Ag2CdMg3 [P4/mmm, tetragonal]; r2SCAN; volume of the conventional unit cell: 113.1 Å³; number of formula units Z: 1
NaAlS2 [R3m]; PET-OMat-S (machine-learned potential); unit cell volume (hexagonal axes): 220.8 Å³; number of formula units Z: 3
WI2F6 [Fmmm]; optB86b-vdW; volume of the unit cell: 762.1 Å³; number of formula units Z: 4
half-Heusler RhSnTi; r2SCAN+rVV10; cell volume (12 atoms): 229.7 Å³; volume per atom: 19.14 Å³